First-principles data

hexagonal ZrWCrC (P-6m2, #187) by PBEsol → volume of the conventional unit cell 107.0 Å³, number of atoms in the cell 8
Sr6AlIr2O12 (C2/m) by r²SCAN → volume of the conventional unit cell 564.1 Å³, number of atoms in the cell 42
hexagonal Ti2RhPtAl2 (P-6m2, #187) by MS-PBEl → volume of the conventional unit cell (6 atoms) 89.92 Å³
Cs2Li2HfTe4 (C222) by r²SCAN → volume of the unit cell 694.4 Å³, number of atoms in the cell 18, volume per atom 38.58 Å³